First-principles data

With DFT (r2SCAN), we obtain for NiPu$_2$ZrS$_5$ (No. 36) a magnetic moment of 0.00 μB/formula unit.
With optB88-vdW, we obtain for GdB$_6$ (No. 221) (remark: in its own antiferromagnetic order) a net moment of 0.00 μB/formula unit.
With r2SCAN+rVV10, we obtain for LiTaMoO$_6$ (No. 18) a total spin moment of 0.00 μB/formula unit.
With DFT-PBEsol, we obtain for CsTlRuBr6 (P4/nmm) (remark: another spin order may be lower) a net moment per formula unit of 2.00 μB.
With PBE+U, we obtain for Mg$_2$Gd$_5$As$_6$ (No. 55) (remark: another spin order may be lower) a net magnetic moment of 35.84 μB/formula unit.
Calculations on MoCo$_3$Ge$_4$ (No. 146) with DFT-PBEsol yield a magnetic moment of 0.36 μB per formula unit.
With DFT (r2SCAN), we obtain for Sr$_3$LaWN$_5$ (No. 13) a total spin moment of 0.00 μB/formula unit.
With DFT (r2SCAN), we obtain for Y$_{15}$Zr$_2$N$_{19}$ (No. 123) a net moment per formula unit of 0.00 μB.
Calculations on U$_2$N$_3$I$_3$ (No. 6) with hybrid DFT (HSE06) yield a total magnetic moment per formula unit of 0.33 μB.
With LAK, we obtain for MoPt2-type VPt$_2$ (No. 71) (remark: in its own antiferromagnetic order) a net magnetic moment of 0.00 μB per formula unit.
Calculations on Co$_3$Ga$_2$Ge$_2$ (No. 65) with DFT (r2SCAN) yield a total magnetic moment of 0.67 μB per formula unit.
With r2SCAN+U, we obtain for CsCo$_2$PaO$_6$ (No. 63) a magnetic moment of 0.00 μB/formula unit.